## tetragonal CoLa₂N₂ (I4/mmm), double counting: following, bands: r2scan, kelvin: 600
r2SCAN+DMFT at 600 K results
share of the density of states projected onto magnetic ions at the poorer gap edge in dynamical mean-field theory (0 if there is no gap or a wide band sets it): 0.00 %

## Cs2AlBi2 (Pnma), temperature: 300
Boltzmann equation in PET-MAD, on a structure that the potential relaxed and DFT didn't results
off-diagonal fraction κOD/κL at room temperature (phonon Boltzmann transport, MLFF): 24.33 %
fractional four-phonon scattering rate Γ4/Γ_tot of heat-carrying phonons at room temperature from the Boltzmann transport equation (BTE) using an ML interatomic potential: 20.8 %
phonon MFP at 50% of cumulative κL at room temperature from the Boltzmann transport equation with an MLIP: 9.6 nm
lattice contribution to the a-axis thermal conductivity at room temperature (MLFF + BTE): 0.20 W/m-K
κph,b (300 K, MLIP + BTE): 0.19 W/m-K
lattice thermal conductivity κL in the c direction at room temperature from the phonon BTE with a machine learning interatomic potential: 0.34 W/m-K

## orthorhombic Ba₆S₃Se₅Zr (Fmm2)
GGA-PBEsol results
ΔHf: -1.95 eV atom⁻¹

## orthorhombic Ba₂In₅P₅ (Pnma)
r2SCAN+rVV10 results
average QTAIM atomic volume of Ba: 27.5 Å^3
average QTAIM atomic volume of In: 22.4 Å^3
average QTAIM atomic volume of P: 29.8 Å^3

## rhombohedral Ir₄MgTi₃ (R-3m)
r2SCAN meta-GGA results
ε″ (interband, 3 eV): 24
ε″ (interband, 5 eV): 14

## cubic Al₃Mn₂ (P4₁32)
r2SCAN meta-GGA results
ΔHf: -0.20 eV atom⁻¹
measured: Al3Mn2 (phase not stated): formation enthalpy -15.3 kcal/mol, or -0.133 eV/atom (298 K)

## NaTl3In2Br6 (C2/m)
r2SCAN + SOC results
spin splitting of the valence band: 0.00 meV
coefficient α of the SOC-induced valence-band spin splitting: 0.00 eV Å
magnitude of the conduction-band spin splitting: 0.00 meV
spin-splitting coefficient α for conduction electrons: 0.00 eV Å

## bilayer with ZrSSe on top of PtTe₂
HSE06 with r2SCAN's spin-orbit shift results
remark: unreliable, as it has next to no gap
calculated band gap of PtTe₂: 0.646 eV
calculated band gap of ZrSSe: 1.376 eV

## AgIn5Ga2 (Cmcm)
r2SCAN meta-GGA results
spectral reflectance R(λ) at 450 nm: 86 %
spectral reflectance R(λ) at 550 nm: 87 %
spectral reflectance R(λ) at 633 nm: 87 %
spectral reflectance R(λ) at 650 nm: 87 %

## orthorhombic CHf₂N₂V (Imm2)
GGA-PBEsol results
remark: not the ground state; doubtful; without LO-TO splitting
top zone-centre optical mode: 686 cm^-1

## cubic Os₂Pu (Fd-3m)
r2SCAN meta-GGA results
Pu local moment: 4.74 μ_B
Os local moment: -0.54 μ_B

## Tl5SbSe4 (C2/m)
HSE06 hybrid DFT results
calculated Eg (direct): 0.50 eV
calculated Eg (with SOC): 0.34 eV
calculated minimum direct band gap with spin-orbit coupling: 0.38 eV

## Y2Cu2O5 (Pnma), (010) surface, ending in Y over 2 O
r2SCAN meta-GGA results
change in distance of the outermost Y atoms from the slab midplane on relaxation: -0.71 Å

## cubic Cd₃MgSe₄ (P-43m), at T = 300 K
r2SCAN+rVV10 results
ω at 50% κph accumulation (100 nm grains): 36 cm^-1
ω at 90% κph accumulation (100 nm grains): 83 cm^-1

## rhombohedral Lu₆MoO₁₂, temperature: 300
Boltzmann equation in r2SCAN results
average lattice thermal conductivity at room temperature (r2SCAN): 3.06 W/m-K
lowest principal lattice thermal conductivity at room temperature from the phonon Boltzmann equation with r2SCAN force constants: 2.77 W/m-K
max/min LTC anisotropy at room temperature (DFT-r2SCAN + BTE): 1.31
mean phonon Γ/ω (r2SCAN, 300 K): 3.0 %
off-diagonal share of the lattice thermal conductivity at room temperature from r2SCAN Boltzmann transport: 15.91 %

## triclinic Ag₂BaGeSTe₃ (P1)
r2SCAN+rVV10 results
ΔHf: -0.66 eV atom⁻¹